Calculated properties

SrMgAg5 (space group I-4m2) / PBEsol / volume of the conventional unit cell: 279.7 Å³ / number of formula units Z: 2